formula & symmetry & theory & atomic volume [Å3/atom] \\
\hline
Cd2SeTe & R3m & PBE & 32.7 \\